DFT results

When Ti3Cu4Sn2 [P-62m, no. 189] is calculated with DFT-r2SCAN, the formation energy is -0.1 eV per atom.
We ran MS0 on ZrAuIn [F-43m, no. 216] and found that its formation energy is -0.7 eV per atom.
We ran DFT-r2SCAN on Sc2HfPd3Ge3 [Amm2] and found that its formation energy is -0.9 eV per atom.
When Sc16Ge15MoO56 [R-3m, no. 166] is calculated with DFT-r2SCAN, the formation energy is -2.8 eV per atom.
We ran DFT-r2SCAN on Pd3In2As [Cmcm] and found that its formation energy is -0.5 eV per atom.
We ran DFT-r2SCAN on Ca3Pd4Si4 [Immm, no. 71] and found that its formation energy is -0.7 eV per atom.
When Sr8Cu2Au [C2/m] is calculated with DFT-r2SCAN, the formation energy is -0.1 eV per atom.
We ran r2SCAN+rVV10 on K2SrThTe4 [P2/m] and found that its formation energy is -1.6 eV per atom.
When perovskite KYbF3 is calculated with r2SCAN+rVV10, the formation energy is -4.0 eV per atom.
We ran DFT-r2SCAN on La3Rh4In2 [C2/m, no. 12] and found that its formation energy is -0.7 eV per atom.
We ran DFT-r2SCAN on Mo3GaSi5 [Fmm2, no. 42] and found that its formation energy is -0.4 eV per atom.
We ran DFT-HSE06 on NbNi2Ag [P4/mmm] and found that its formation energy is 0.1 eV per atom.
We ran DFT-r2SCAN on Sr3RhZn [Pmmn, no. 59] and found that its formation energy is -0.2 eV per atom.
We ran r2SCAN-L on YNi6P4 [P-6m2, no. 187] (remark: doubtful: it includes the strain energy of another functional's geometry) and found that its formation energy is -0.7 eV per atom.
We ran r2SCAN+U on graftonite Fe3(PO4)2 [P21/c] and found that its formation energy is -2.1 eV per atom.
We ran DFT-PBEsol on CuSn2As3 [Cc, no. 9] and found that its formation energy is 0.0 eV per atom.